Calculated properties

r²SCAN+U predicts that spinel CoMn2O4 has an isochoric specific heat capacity (298 K) of 0.572 J g⁻¹ K⁻¹.
DFT (r2SCAN) gives K2SnO3 (space group Pnma, #62) an isochoric specific heat capacity (298 K) of 0.515 J g⁻¹ K⁻¹.
DFT (r2SCAN) predicts that Zn3MnSe4 (space group P-43m, #215) has an isochoric specific heat capacity (298 K) of 0.335 J g⁻¹ K⁻¹.
r²SCAN+rVV10 predicts that KTlCl4 (space group I41/a, #88) has an isochoric specific heat capacity (298 K) of 0.371 J g⁻¹ K⁻¹.
DFT (r2SCAN) gives Ca2TiO4 (space group Fddd, #70) an isochoric specific heat capacity (298 K) of 0.707 J g⁻¹ K⁻¹.
DFT (r2SCAN) predicts that FeSbS (space group P21/c) has an isochoric specific heat capacity (298 K) of 0.313 J g⁻¹ K⁻¹.
DFT (r2SCAN) gives Dy3S2Cl5 (space group Pnma) an isochoric specific heat capacity (298 K) of 0.321 J g⁻¹ K⁻¹.
r²SCAN+rVV10 gives Cs3InS3 (space group C2/m) an isochoric specific heat capacity (298 K) of 0.274 J g⁻¹ K⁻¹.
r²SCAN+rVV10 gives K3Ag3As2 (space group R-3m, #166) an isochoric specific heat capacity (298 K) of 0.328 J g⁻¹ K⁻¹.
DFT (r2SCAN) predicts that Li3TaO4 (space group C2/m, #12) has an isochoric specific heat capacity (298 K) of 0.563 J g⁻¹ K⁻¹.
r²SCAN+rVV10 gives Rb3Ag3P2 (space group R-3m, #166) an isochoric specific heat capacity (298 K) of 0.298 J g⁻¹ K⁻¹.
r²SCAN+rVV10 predicts that K4ZnAs2 (space group R-3m) has an isochoric specific heat capacity (298 K) of 0.456 J g⁻¹ K⁻¹.
r²SCAN+U gives FeTi2O5 (space group C2/c, #15) an isochoric specific heat capacity (298 K) of 0.653 J g⁻¹ K⁻¹.
DFT (r2SCAN) gives Y(SeO3)F (space group P21/c, #14) an isochoric specific heat capacity (298 K) of 0.500 J g⁻¹ K⁻¹.
DFT (r2SCAN) gives FeSi-type OsSi (space group P213, #198) an isochoric specific heat capacity (298 K) of 0.197 J g⁻¹ K⁻¹.
DFT (r2SCAN) predicts that Na3Ca3InP4 (space group P63mc) has an isochoric specific heat capacity (298 K) of 0.599 J g⁻¹ K⁻¹.
DFT (r2SCAN) predicts that SmRhO3 (space group Pnma, #62) has an isochoric specific heat capacity (298 K) of 0.324 J g⁻¹ K⁻¹.
r²SCAN+U predicts that ZnMnSi2O6 (space group C2/c, #15) has an isochoric specific heat capacity (298 K) of 0.618 J g⁻¹ K⁻¹.
DFT (r2SCAN) predicts that Rb2UO2Cl4·2H2O (space group P-1) has an isochoric specific heat capacity (298 K) of 0.464 J g⁻¹ K⁻¹.
DFT (r2SCAN) predicts that epsilon-VO(PO4) (space group Cc, #9) has an isochoric specific heat capacity (298 K) of 0.690 J g⁻¹ K⁻¹.
DFT (r2SCAN) gives Zr6O11 (space group Pmm2, #25) an isochoric specific heat capacity (298 K) of 0.450 J g⁻¹ K⁻¹.
DFT (r2SCAN) predicts that KVO2(SeO4)·3H2O (space group P21, #4) has an isochoric specific heat capacity (298 K) of 0.837 J g⁻¹ K⁻¹.
r²SCAN+rVV10 gives Ba5P2O2 (space group Ima2) an isochoric specific heat capacity (298 K) of 0.272 J g⁻¹ K⁻¹.
DFT (r2SCAN) predicts that CoAl2Cr3S8 (space group R3m) has an isochoric specific heat capacity (298 K) of 0.575 J g⁻¹ K⁻¹.
r²SCAN+rVV10 predicts that Ba2AuBi (space group Fm-3m, #225) has an isochoric specific heat capacity (298 K) of 0.145 J g⁻¹ K⁻¹.
r²SCAN+rVV10 gives Mg2SnSiAs4 (space group I-4) an isochoric specific heat capacity (298 K) of 0.366 J g⁻¹ K⁻¹.
r²SCAN+rVV10 gives LiTcO4·3H2O (space group P63mc, #186) an isochoric specific heat capacity (298 K) of 0.978 J g⁻¹ K⁻¹.
DFT (r2SCAN) predicts that CsSc5S8 (space group C2/m, #12) has an isochoric specific heat capacity (298 K) of 0.514 J g⁻¹ K⁻¹.
r²SCAN+rVV10 predicts that Mg2MnTe3 (space group Cc, #9) has an isochoric specific heat capacity (298 K) of 0.291 J g⁻¹ K⁻¹.
r²SCAN+U predicts that BaYCuCoO5 (space group P4mm, #99) has an isochoric specific heat capacity (298 K) of 0.433 J g⁻¹ K⁻¹.
DFT (r2SCAN) gives BeZnSi2P4 (space group I-4, #82) an isochoric specific heat capacity (298 K) of 0.621 J g⁻¹ K⁻¹.
DFT (r2SCAN) gives Ag2AuAlF6 (space group C2/m, #12) an isochoric specific heat capacity (298 K) of 0.383 J g⁻¹ K⁻¹.